DFT results

Fe5Pt5Pd2 (C2/m)
functional: PBEsol
volume: 13.7 Å3/atom

BiSr2Ba2SbTe (P2_12_12_1), light: sun, lifetime: 1, gap: HSE06, bands: semilocal
functional: a photovoltaic cell's simulation (drift-diffusion, with HSE06's gap and AMSET on r²SCAN's bands)
open-circuit voltage under solar illumination: 0.77 V
short-circuit current density Jsc normalized to solar irradiance: 273 mA/W
solar cell fill factor in sunlight: 78 %

PrRh3C (Pm-3m)
functional: r2SCAN
λ: 0.25
partial λ of the lowest three phonon branches relative to λ_tot: 27 %
superconducting Tc without 4f moments: 0.00 K
anisotropic superconducting Tc neglecting 4f magnetic moments: 0.00 K
renormalized Sommerfeld coefficient γ0(1 + λep): 2.1 mJ/(K² mol of formula units)
total density of states at EF (spin up + spin down): 0.14 per eV per atom

Sn4In4Ag (I-42m)
functional: r2SCAN
ε′(633 nm): -33
imaginary part of the dielectric constant at a wavelength of 633 nm: 21

In4Au4Mg3 (Immm)
functional: r2SCAN
D(EF): 0.34 per eV per atom

La3SiN4F (Pnma)
functional: r2SCAN
energy separation between the two highest valence bands: 0.00 eV

P4/nmm SrHCl(001) on P21/m In6S7(101)
functional: r²SCAN+rVV10 with HSE06 band edges
VBO (SrHCl − In6S7): -1.93 eV
CBO (SrHCl − In6S7): 2.40 eV

Sn2CaRb2Se4 (C2/m), (010) facet, 6.2-Å-thick slab
functional: PBEsol
remark: doubtful: the cell's symmetry or starting geometry may have kept it from a lower structure
surface electron affinity (EA): 2.86 eV

Mo5V2Ti (I4/mmm)
functional: r2SCAN
intensity reflection coefficient at 450 nm: 58 %
intensity reflection coefficient at 550 nm: 60 %
intensity reflection coefficient at 633 nm: 62 %
intensity reflection coefficient at 650 nm: 62 %

tetragonal ZrAl3(001)/cubic RuSi(110)
functional: r²SCAN+rVV10
minimum distance across the interface d_min: 2.41 Å
interfacial dipole: -1.01 eV

orthorhombic CaB2O4(001)/cubic SrCl2(110)
functional: r²SCAN+rVV10
work of separation (WoS): 0.46 J/m^2
minimum distance across the interface d_min: 2.47 Å
interfacial dipole: 0.12 eV

Pu3HgK4O12 (P-1)
functional: r²SCAN+U
E_f: -2.29 eV per atom